r2SCAN+rVV10 gives rhombohedral BaSrMgRh (No. 160) a reflectance at 450 nm of 51 %, a reflectance at 550 nm of 48 %, a reflectance at 633 nm of 48 % and a reflectance at 650 nm of 50 %.
r2SCAN+rVV10 predicts that tetragonal ordered InAs0.5P0.5 (No. 122) has a linear strain along a (%) per 1% increase in volume of 0.34 and a Δc/c_0 in percent at a ΔV/V_0 of 1% of 0.33.